DFT results

We ran AM05 on defect chalcopyrite mercury gallium selenide in I-4, No. 82 and found that its atomic volume is 25.9 A^3/atom.
When palladium titanium chloride (PdTiCl6) in I212121, No. 24 is calculated with r2SCAN meta-GGA, the atomic volume is 34.6 A^3/atom.